Computed values

compound & space group & functional & result \\
\hline
BaNiNpS3 & Cmcm & r²SCAN & RMS atomic displacement (Np, a axis, 298 K) 0.071 Å; √⟨u_b²⟩ of Np at 298 K 0.085 Å; u$_{rms}$,∥c(Np, 298 K) 0.069 Å; RMS atomic displacement (S, a axis, 298 K) 0.085 Å; √⟨u_b²⟩ of S at 298 K 0.091 Å; u$_{rms}$,∥c(S, 298 K) 0.091 Å \\
EuPSe$_3$ & P2$_1$/c & r2SCAN+rVV10 & RMS atomic displacement (Eu, a axis, 298 K) 0.129 Å; √⟨u_b²⟩ of Eu at 298 K 0.114 Å; u$_{rms}$,∥c(Eu, 298 K) 0.115 Å; RMS atomic displacement (P, a axis, 298 K) 0.102 Å; √⟨u_b²⟩ of P at 298 K 0.099 Å; u$_{rms}$,∥c(P, 298 K) 0.099 Å \\
NiTa2O6 & P321 & r2SCAN+U & u$_{rms}$,∥c(Ni, 298 K) 0.069 Å; root-mean-square displacement of nickel perpendicular to the c axis at 298 K 0.060 Å; u$_{rms}$,∥c(Ta, 298 K) 0.052 Å; root-mean-square displacement of tantalum perpendicular to the c axis at 298 K 0.055 Å; u$_{rms}$,∥c(O, 298 K) 0.070 Å; root-mean-square displacement of oxygen perpendicular to the c axis at 298 K 0.069 Å \\
lithium indium pyrophosphate (LiInP$_2$O$_7$) & P2$_1$ & r²SCAN & RMS atomic displacement (P, a axis, 298 K) 0.075 Å; √⟨u_b²⟩ of P at 298 K 0.077 Å; u$_{rms}$,∥c(P, 298 K) 0.074 Å; RMS atomic displacement (O, a axis, 298 K) 0.104 Å; √⟨u_b²⟩ of O at 298 K 0.097 Å; u$_{rms}$,∥c(O, 298 K) 0.107 Å \\